Calculated properties

crystal, space group, theory, cell volume V (8 atoms) [Å³]
HfZrS6, Pm, r2SCAN+D3(BJ), 164.0